DFT results

| Crystal | Symmetry | Theory | Result |
|---|---|---|---|
| orthorhombic LiCeSi2 | #62 | r²SCAN | Ce 5d PDOS at E_F (states/eV/Ce atom) 0.56; Ce 4f PDOS at E_F (states/eV/Ce atom) 0.68; Si 3p PDOS at E_F (states/eV/Si atom) 0.16 |
| orthorhombic Tb2Co3Ge5 | #72 | r²SCAN | Tb 5d PDOS at E_F (states/eV/Tb atom) 0.48; Co 3d PDOS at E_F (states/eV/Co atom) 0.75; Ge 4s PDOS at E_F (states/eV/Ge atom) 0.029; Ge 4p PDOS at E_F (states/eV/Ge atom) 0.23 |
| tetragonal SrCo2Ge2 | #139 | r²SCAN | Sr 4d PDOS at E_F (states/eV/Sr atom) 0.16; Co 3d PDOS at E_F (states/eV/Co atom) 0.38; Ge 4s PDOS at E_F (states/eV/Ge atom) 0.031; Ge 4p PDOS at E_F (states/eV/Ge atom) 0.18 |
| BiPd2O4 | P-1 | r²SCAN | Bi 6s PDOS at E_F (states/eV/Bi atom) 0.010; Bi 6p PDOS at E_F (states/eV/Bi atom) 0.073; Pd 4d PDOS at E_F (states/eV/Pd atom) 0.53; O 2p PDOS at E_F (states/eV/O atom) 0.13 |
| PdIrO4 | P2/m | r²SCAN | Pd 4d PDOS at E_F (states/eV/Pd atom) 0.28; Ir 5d PDOS at E_F (states/eV/Ir atom) 0.30; O 2p PDOS at E_F (states/eV/O atom) 0.11 |
| trigonal Fe2Ge | #164 | r²SCAN | Fe 3d PDOS at E_F (states/eV/Fe atom) 0.70; Ge 4s PDOS at E_F (states/eV/Ge atom) 0.051; Ge 4p PDOS at E_F (states/eV/Ge atom) 0.20 |
| orthorhombic CaLaZn3 | #63 | r²SCAN | Ca 3d PDOS at E_F (states/eV/Ca atom) 0.73; La 5d PDOS at E_F (states/eV/La atom) 1.63; La 4f PDOS at E_F (states/eV/La atom) 0.14; Zn 3d PDOS at E_F (states/eV/Zn atom) 0.009 |
| orthorhombic Sc6Co5Al | #71 | r²SCAN | Sc 3d PDOS at E_F (states/eV/Sc atom) 0.54; Co 3d PDOS at E_F (states/eV/Co atom) 0.29; Al 3p PDOS at E_F (states/eV/Al atom) 0.41 |